PBEsol gives YLiS2 (P-3m1) a unit-cell volume of 79.81 Å³ and a number of atoms in the cell of 4. PBE predicts that ZnSr2As2 (Pmmn) has a unit-cell volume (10 atoms) of 275.9 Å³. r2SCAN+rVV10 gives C15H13BrO4 (P-1) a unit-cell volume (Z = 2) of 632.9 Å³ and a volume per atom of 9.590 Å³. PBE+U predicts that Ni3CrAg4O8 (R-3m) has a unit-cell volume (hexagonal axes) of 537.6 Å³ and a number of atoms in the cell of 48. r2SCAN+SOC predicts that LuCuIn3 (I4mm) has a unit-cell volume of 221.6 Å³, a number of formula units Z of 2 and a volume per atom of 22.16 Å³. PET-MAD-S 1.6 (machine-learned potential) gives PbFI (P4/nmm) (remark: doubtful: it relaxed to a cell whose proportions differ from the given one's by over 8%) a unit-cell volume of 162.9 Å³ and a number of atoms in the cell of 6. rVV10 gives Sb2Te5 (C2/m) a unit-cell volume (Z = 2) of 517.6 Å³ and a volume per atom of 36.97 Å³. r2SCAN gives SnNb7 (Fmmm) a unit-cell volume (64 atoms) of 1216 Å³ and a volume per atom of 19.00 Å³. r2SCAN predicts that Zr3O4 (Fmmm) has a unit-cell volume (Z = 4) of 346.9 Å³. PBEsol gives NbTaV2C4 (C2/m) a unit-cell volume of 158.5 Å³, a number of formula units Z of 2 and a volume per atom of 9.908 Å³. PBEsol gives AgMg (R-3m) a unit-cell volume (hexagonal axes) of 108.4 Å³ and a number of atoms in the cell of 6. PBEsol predicts that L12 LaPd3 (Pm-3m) has a unit-cell volume (Z = 1) of 71.98 Å³. PBEsol gives MnGeO3 ilmenite a unit-cell volume (hexagonal axes) of 310.7 Å³ and a number of atoms in the cell of 30. r2SCAN gives Ga2B3N3P2 (Cm) a unit-cell volume (Z = 2) of 206.5 Å³. PBE gives Ga6Fe6Ho (Immm) a unit-cell volume of 369.2 Å³ and a number of formula units Z of 2. r2SCAN+D3(BJ)-ATM predicts that MoWSe4 (Pmmn) has a unit-cell volume of 249.5 Å³ and a number of formula units Z of 2. Stillinger-Weber (force field) predicts that Zn2SeTe (P3m1) has a unit-cell volume of 102.6 Å³, a number of formula units Z of 1 and a volume per atom of 25.64 Å³. r2SCAN+U+rVV10 predicts that MnBe2F6 (C2/c) has a unit-cell volume of 419.8 Å³, a number of atoms in the cell of 36 and a volume per atom of 11.66 Å³. HSE06 gives Ca5S4Se (C2/m) a unit-cell volume of 474.7 Å³ and a number of formula units Z of 2. rigid-ion Morse (force field) gives ZnSiO3 (Amm2) a unit-cell volume of 126.6 Å³ and a number of atoms in the cell of 10. HSE06 predicts that InCuNi2 (I4/mmm) has a unit-cell volume of 104.4 Å³ and a number of formula units Z of 2. r2SCAN predicts that Ga2AuLa (C2/m) has a unit-cell volume of 177.5 Å³, a number of atoms in the cell of 8 and a volume per atom of 22.18 Å³. r2SCAN gives La2Fe5C4 (Fmmm) a unit-cell volume (Z = 4) of 517.9 Å³ and a volume per atom of 11.77 Å³. PBEsol predicts that TaAlC2 (P63mc) has a unit-cell volume of 103.2 Å³, a number of atoms in the cell of 8 and a volume per atom of 12.90 Å³.